Simulation summary

VSnO4 (Cmmm) by HSE06 => cell volume V 129.7 Å³, number of formula units Z 2, volume per atom 10.81 Å³
K2TiF6 (P-3m1) by SevenNet-0 (machine-learned potential) => cell volume V (Z = 1) 140.5 Å³
Mg2HfO4 (C2/m) by PBEsol => cell volume V 178.5 Å³, number of atoms in the cell 14
Pb3Cu2O5 (Immm) by r2SCAN => cell volume V (20 atoms) 291.0 Å³
MnCoNi6 (P4/mmm) by SevenNet-l3i5 (machine-learned potential) => cell volume V 88.53 Å³, number of formula units Z 1
Ba2Ag2PBi (P-6m2) by PBEsol => cell volume V (6 atoms) 171.9 Å³
CdCaTe2 (P4/mmm) by PET-OMAD-S (machine-learned potential) => cell volume V (4 atoms) 116.8 Å³
Ta2TiW3Mo10 (Pmmm) by MACE-MPA-0 (machine-learned potential) => cell volume V (Z = 1) 258.0 Å³
Be4TeSe3 (Amm2) by MACE-MPA-0 (machine-learned potential) => cell volume V 318.6 Å³, number of formula units Z 2, volume per atom 19.91 Å³
YInS2 (R3m) by r2SCAN => cell volume V (hexagonal axes) 312.2 Å³, number of atoms in the cell 12
GaCuO2 (C2/m) by vdW-DF-C09 => cell volume V 88.44 Å³, number of formula units Z 2, volume per atom 11.05 Å³
AgIn2PSe2 (I-4m2) by HSE06 => cell volume V 328.6 Å³, number of atoms in the cell 12
AgCo3CuAl3 (P4mm) by SevenNet-l3i5 (machine-learned potential) (remark: doubtful: it relaxed to a cell whose proportions differ from the given one's by over 8%) => cell volume V 107.5 Å³, number of formula units Z 1
SrMgGa3 (I-4m2) by HSE06 => cell volume V 222.9 Å³, number of formula units Z 2
CaMg2PBi (P3m1) by PBEsol => cell volume V (5 atoms) 125.6 Å³
thortveitite-type Mg2As2O7 by MACE-MPA-0+D3(BJ) (machine-learned potential) => cell volume V (Z = 2) 265.7 Å³, volume per atom 12.08 Å³
Sr3CaO4 (Pm-3m) by mBEEF => cell volume V 134.0 Å³, number of formula units Z 1
Sn2GeSi5 (Imm2) by PET-MAD-S 1.6 (machine-learned potential) => cell volume V 766.9 Å³, number of formula units Z 4
Y2Mn2Ga2Si (C2/m) by PBEsol => cell volume V (Z = 2) 249.8 Å³
PbLuCuSe3 (Pnma) by HSE06 => cell volume V (24 atoms) 571.0 Å³
Ba3Fe2S6 (I4/mmm) by optPBE-vdW (remark: not the ground state) => cell volume V 560.9 Å³, number of atoms in the cell 22
PtGe2Te2Se2 (C2/m) by r2SCAN+rVV10 => cell volume V (14 atoms) 354.6 Å³
Sr2FeAgO6 (R-3) by PBEsol => cell volume V (hexagonal axes, 30 atoms) 359.1 Å³
TiCl2 (Fm-3m) by PET-OMat-S (machine-learned potential) => cell volume V 245.4 Å³, number of atoms in the cell 12, volume per atom 20.45 Å³
In2GaAl2N5 (R3m) by PET-MAD-S 1.6 (machine-learned potential) => cell volume V (hexagonal axes) 378.6 Å³, number of formula units Z 3
Sr4CoAu (P4/mmm) by r2SCAN+rVV10 => cell volume V 220.1 Å³, number of atoms in the cell 6
β′-ZnAg (Pm-3m) by MACE-MPA-0 (machine-learned potential) => cell volume V (2 atoms) 32.18 Å³, volume per atom 16.09 Å³
LiSr2RuO6 (I4/m) by r2SCAN => cell volume V 238.0 Å³, number of formula units Z 2
Cr3Co4Si (I4/mmm) by PBEsol => cell volume V (16 atoms) 175.1 Å³
ThSeS (Pnma) by r2SCAN => cell volume V (12 atoms) 286.9 Å³
SnVGe2 (P-4m2) by vdW-DF-cx => cell volume V (4 atoms) 104.7 Å³
Sc5SiSe4S (C2/m) by r2SCAN => cell volume V (22 atoms) 476.2 Å³, volume per atom 21.65 Å³